Within r²SCANh, Cd<sub>7</sub>SnSi<sub>8</sub>As<sub>4</sub>P<sub>12</sub> (No. 1) is found to have a density of 4.25 g/cm3 and an E<sub>compound</sub> − E<sub>competing</sub> phases of 59 meV atom⁻¹.